Within PET-OMat-S (machine-learned potential), Fe5Co2Pt2Pd (P4/mmm, no. 123) is found to have a unit cell volume (10 atoms) of 129.6 Å³.
Within PBE+D3(BJ), VSSe (P-6m2, no. 187) is found to have a unit cell volume (Z = 2) of 106.2 Å³ and a volume per atom of 17.70 Å³.
Within r²SCAN+D3(BJ)-ATM, VWS2Se2 (P-3m1, no. 164) is found to have a unit cell volume of 230.6 Å³, a number of atoms in the cell of 12 and a volume per atom of 19.21 Å³.
LaYAl2O6 (R32, no. 155) was studied in GGA-PBE, where its unit cell volume (hexagonal axes, Z = 3) equals 325.7 Å³.
Ga3NPAs (P3m1, no. 156) was studied in GGA-PBEsol, where its unit cell volume (Z = 1) equals 107.4 Å³.
Within r²SCAN, RaAu (P63/mmc, no. 194) is found to have a unit cell volume (4 atoms) of 160.2 Å³ and a volume per atom of 40.05 Å³.
Within PET-MAD-S 1.6+D3(BJ) (machine-learned potential), Cs3KAg2Sb2 (Pm, no. 6) is found to have a unit cell volume of 309.7 Å³ and a number of atoms in the cell of 8.
Tl2CrFCl3 (Immm) was studied in SevenNet-l3i5 (machine-learned potential), where its unit cell volume (14 atoms) equals 359.1 Å³.
CaFeO2 (C2/m, no. 12) was studied in HSE, where its unit cell volume (Z = 2) equals 100.1 Å³ and its volume per atom equals 12.52 Å³.
Pb4Te3Se (Pm-3m, no. 221) was studied in GGA-PBE, where its unit cell volume equals 273.5 Å³ and its number of formula units Z equals 1.
Within rev-vdW-DF2, YAlCl6 (C2, no. 5) is found to have a unit cell volume of 411.2 Å³ and a number of formula units Z of 2.
Y5Ru2O12 (C2/m, no. 12) was studied in r²SCAN, where its unit cell volume (Z = 2) equals 497.4 Å³.